First-principles data

TaPtCu [P-6m2] by DFT-r2SCAN -> E_hull 50 meV atom⁻¹, cohesive energy per atom 6.26 eV atom⁻¹, electronic density of states at the Fermi level N(EF) 0.55 per eV per atom, unrenormalised electronic heat capacity coefficient 3.87 mJ/(mol K²), density 16.47 g/cm^3, energy of formation including the spin-orbit interaction -0.416 eV atom⁻¹
Y4Pd12Al [Im-3m] by DFT-r2SCAN -> E_hull 0.0 meV atom⁻¹, cohesive energy per atom 5.01 eV atom⁻¹, electronic density of states at the Fermi level N(EF) 0.12 per eV per atom, unrenormalised electronic heat capacity coefficient 4.9 mJ/(mol K²), density 9.36 g/cm^3
CaIn2Ga2 [I4/mmm] by DFT-r2SCAN -> E_hull 40 meV atom⁻¹, cohesive energy per atom 2.86 eV atom⁻¹, electronic density of states at the Fermi level N(EF) 0.24 per eV per atom, unrenormalised electronic heat capacity coefficient 2.80 mJ/(mol K²), density 5.73 g/cm^3
Ca2Cr2N3 [C2/m] by DFT-r2SCAN -> E_hull 102 meV atom⁻¹, cohesive energy per atom 4.53 eV atom⁻¹, electronic density of states at the Fermi level N(EF) 0.13 per eV per atom, unrenormalised electronic heat capacity coefficient 2.10 mJ/(mol K²), density 4.05 g/cm^3
Hf3ZnC2 [P6_3/mmc] by DFT-r2SCAN -> E_hull 52 meV atom⁻¹, cohesive energy per atom 6.76 eV atom⁻¹, electronic density of states at the Fermi level N(EF) 0.27 per eV per atom, unrenormalised electronic heat capacity coefficient 3.78 mJ/(mol K²), density 11.47 g/cm^3, energy of formation including the spin-orbit interaction -0.797 eV atom⁻¹
Y5Au2Bi [I4/mcm] by DFT-r2SCAN -> E_hull 7 meV atom⁻¹, cohesive energy per atom 4.52 eV atom⁻¹, electronic density of states at the Fermi level N(EF) 0.87 per eV per atom, unrenormalised electronic heat capacity coefficient 16.32 mJ/(mol K²), density 8.00 g/cm^3, energy of formation including the spin-orbit interaction -0.824 eV atom⁻¹
Ba2Ni2As2N [C2/m] by DFT-r2SCAN -> E_hull 37 meV atom⁻¹, cohesive energy per atom 4.18 eV atom⁻¹, electronic density of states at the Fermi level N(EF) 0.58 per eV per atom, unrenormalised electronic heat capacity coefficient 9.52 mJ/(mol K²), density 6.26 g/cm^3
CaLa2RuC4 [C2/m] by DFT-r2SCAN -> E_hull 76 meV atom⁻¹, cohesive energy per atom 6.10 eV atom⁻¹, electronic density of states at the Fermi level N(EF) 0.38 per eV per atom, unrenormalised electronic heat capacity coefficient 7.20 mJ/(mol K²), density 5.72 g/cm^3
FePt4 [I4/m] by DFT-r2SCAN -> E_hull 65 meV atom⁻¹, cohesive energy per atom 5.67 eV atom⁻¹, electronic density of states at the Fermi level N(EF) 0.99 per eV per atom, unrenormalised electronic heat capacity coefficient 11.70 mJ/(mol K²), density 18.71 g/cm^3, energy of formation including the spin-orbit interaction -0.179 eV atom⁻¹
Sc2Mg2Tc [I4/mmm] by DFT-r2SCAN -> E_hull 0.0 meV atom⁻¹, cohesive energy per atom 3.72 eV atom⁻¹, electronic density of states at the Fermi level N(EF) 0.64 per eV per atom, unrenormalised electronic heat capacity coefficient 7.55 mJ/(mol K²), density 3.77 g/cm^3
MnFeRhGe [Pmn2_1] by DFT-r2SCAN -> E_hull 145 meV atom⁻¹, cohesive energy per atom 4.56 eV atom⁻¹, electronic density of states at the Fermi level N(EF) 0.55 per eV per atom, unrenormalised electronic heat capacity coefficient 5.16 mJ/(mol K²), density 9.05 g/cm^3
ErCuIn [P-62m] by DFT-r2SCAN -> E_hull 0.0 meV atom⁻¹, electronic density of states at the Fermi level N(EF) 0.35 per eV per atom, unrenormalised electronic heat capacity coefficient 2.46 mJ/(mol K²), density 9.43 g/cm^3
BaAu4Sn [Cmcm] by DFT-r2SCAN -> E_hull 88 meV atom⁻¹, cohesive energy per atom 3.59 eV atom⁻¹, electronic density of states at the Fermi level N(EF) 0.20 per eV per atom, unrenormalised electronic heat capacity coefficient 2.88 mJ/(mol K²), density 11.35 g/cm^3, energy of formation including the spin-orbit interaction -0.405 eV atom⁻¹
Ti3Al7 [C2/m] by DFT-r2SCAN -> E_hull 13 meV atom⁻¹, cohesive energy per atom 4.37 eV atom⁻¹, electronic density of states at the Fermi level N(EF) 0.47 per eV per atom, unrenormalised electronic heat capacity coefficient 11.0 mJ/(mol K²), density 3.52 g/cm^3
Ta4RuC2 [Cmcm] by DFT-r2SCAN -> E_hull 70 meV atom⁻¹, cohesive energy per atom 8.19 eV atom⁻¹, electronic density of states at the Fermi level N(EF) 0.44 per eV per atom, unrenormalised electronic heat capacity coefficient 7.21 mJ/(mol K²), density 14.61 g/cm^3, energy of formation including the spin-orbit interaction -0.570 eV atom⁻¹
La2RhIr4Ge3 [P-4m2] by DFT-r2SCAN -> E_hull 69 meV atom⁻¹, cohesive energy per atom 6.10 eV atom⁻¹, electronic density of states at the Fermi level N(EF) 0.45 per eV per atom, unrenormalised electronic heat capacity coefficient 10.6 mJ/(mol K²), density 12.15 g/cm^3, energy of formation including the spin-orbit interaction -0.747 eV atom⁻¹
LaPd2PtGe [I4mm] by DFT-r2SCAN -> E_hull 0.0 meV atom⁻¹, cohesive energy per atom 5.26 eV atom⁻¹, electronic density of states at the Fermi level N(EF) 0.50 per eV per atom, unrenormalised electronic heat capacity coefficient 5.85 mJ/(mol K²), density 10.66 g/cm^3, energy of formation including the spin-orbit interaction -0.905 eV atom⁻¹
K4NaPu3O8 [R-3m] by DFT-r2SCAN -> E_hull 7 meV atom⁻¹, cohesive energy per atom 4.92 eV atom⁻¹, electronic density of states at the Fermi level N(EF) 0.55 per eV per atom, unrenormalised electronic heat capacity coefficient 20.6 mJ/(mol K²), density 6.48 g/cm^3, energy of formation including the spin-orbit interaction -2.622 eV atom⁻¹
Li6Eu5Sn9 [Cmcm] by DFT-r2SCAN -> E_hull 0.0 meV atom⁻¹, cohesive energy per atom 3.11 eV atom⁻¹, electronic density of states at the Fermi level N(EF) 0.34 per eV per atom, unrenormalised electronic heat capacity coefficient 16.2 mJ/(mol K²), density 5.96 g/cm^3, energy of formation including the spin-orbit interaction -0.628 eV atom⁻¹
NiTi3Te6 [R-3] by DFT-r2SCAN -> E_hull 63 meV atom⁻¹, cohesive energy per atom 3.93 eV atom⁻¹, electronic density of states at the Fermi level N(EF) 0.44 per eV per atom, unrenormalised electronic heat capacity coefficient 10.4 mJ/(mol K²), density 6.53 g/cm^3, energy of formation including the spin-orbit interaction -0.697 eV atom⁻¹
SrAu4 [I4/mmm] by DFT-r2SCAN -> E_hull 61 meV atom⁻¹, cohesive energy per atom 3.58 eV atom⁻¹, electronic density of states at the Fermi level N(EF) 0.26 per eV per atom, unrenormalised electronic heat capacity coefficient 3.10 mJ/(mol K²), density 13.25 g/cm^3, energy of formation including the spin-orbit interaction -0.470 eV atom⁻¹
K2LuIrO6 [Fm-3m] by DFT-r2SCAN -> E_hull 7 meV atom⁻¹, cohesive energy per atom 4.91 eV atom⁻¹, electronic density of states at the Fermi level N(EF) 0.47 per eV per atom, unrenormalised electronic heat capacity coefficient 11.2 mJ/(mol K²), density 6.66 g/cm^3, energy of formation including the spin-orbit interaction -1.902 eV atom⁻¹
Sr3AlSi3 [C2/m] by DFT-r2SCAN -> E_hull 47 meV atom⁻¹, cohesive energy per atom 3.75 eV atom⁻¹, electronic density of states at the Fermi level N(EF) 0.24 per eV per atom, unrenormalised electronic heat capacity coefficient 3.92 mJ/(mol K²), density 3.38 g/cm^3
Ti2S [Pnma] by DFT-r2SCAN -> E_hull 15 meV atom⁻¹, cohesive energy per atom 5.30 eV atom⁻¹, electronic density of states at the Fermi level N(EF) 0.63 per eV per atom, unrenormalised electronic heat capacity coefficient 4.47 mJ/(mol K²), density 4.84 g/cm^3 [experiment: Ti2S (Pnnm): density 4.6 g/cm³]
Nb2MnRh3 [Cmmm] by DFT-r2SCAN -> E_hull 11 meV atom⁻¹, cohesive energy per atom 5.85 eV atom⁻¹, electronic density of states at the Fermi level N(EF) 0.54 per eV per atom, unrenormalised electronic heat capacity coefficient 7.68 mJ/(mol K²), density 10.13 g/cm^3
Ba2InZrS5 [Cmc2_1] by r2SCAN+rVV10 -> E_hull 87 meV atom⁻¹, cohesive energy per atom 4.99 eV atom⁻¹, electronic density of states at the Fermi level N(EF) 0.16 per eV per atom, unrenormalised electronic heat capacity coefficient 3.51 mJ/(mol K²), density 4.63 g/cm^3
BaCuCrTe3 [Cmcm] by r2SCAN+rVV10 -> E_hull 58 meV atom⁻¹, cohesive energy per atom 3.81 eV atom⁻¹, electronic density of states at the Fermi level N(EF) 0.18 per eV per atom, unrenormalised electronic heat capacity coefficient 2.52 mJ/(mol K²), density 6.44 g/cm^3, energy of formation including the spin-orbit interaction -0.870 eV atom⁻¹
Pa2PBr2 [C2/m] by r2SCAN+rVV10 -> E_hull 20 meV atom⁻¹, cohesive energy per atom 5.48 eV atom⁻¹, electronic density of states at the Fermi level N(EF) 0.58 per eV per atom, unrenormalised electronic heat capacity coefficient 6.80 mJ/(mol K²), density 8.05 g/cm^3, energy of formation including the spin-orbit interaction -1.444 eV atom⁻¹
RhZnIn [P-62m] by DFT-r2SCAN -> E_hull 113 meV atom⁻¹, cohesive energy per atom 3.43 eV atom⁻¹, electronic density of states at the Fermi level N(EF) 0.41 per eV per atom, unrenormalised electronic heat capacity coefficient 2.88 mJ/(mol K²), density 9.39 g/cm^3
SrRuO3 [C222_1] by DFT-r2SCAN -> E_hull 27 meV atom⁻¹, cohesive energy per atom 5.35 eV atom⁻¹, electronic density of states at the Fermi level N(EF) 0.32 per eV per atom, unrenormalised electronic heat capacity coefficient 3.80 mJ/(mol K²), density 6.21 g/cm^3 [experiment: SrRuO3 (Pnma): Sommerfeld coefficient 33 mJ/(mol K²); SrRuO3 (orthorhombic, Pnma): density 6.484 g/cm³]
ScHf2Ni3 [P4/mmm] by DFT-r2SCAN -> E_hull 62 meV atom⁻¹, cohesive energy per atom 5.55 eV atom⁻¹, electronic density of states at the Fermi level N(EF) 0.66 per eV per atom, unrenormalised electronic heat capacity coefficient 9.30 mJ/(mol K²), density 10.04 g/cm^3, energy of formation including the spin-orbit interaction -0.436 eV atom⁻¹
Co4Al [I4/m] by DFT-r2SCAN -> E_hull 91 meV atom⁻¹, cohesive energy per atom 4.62 eV atom⁻¹, electronic density of states at the Fermi level N(EF) 0.63 per eV per atom, unrenormalised electronic heat capacity coefficient 7.40 mJ/(mol K²), density 7.69 g/cm^3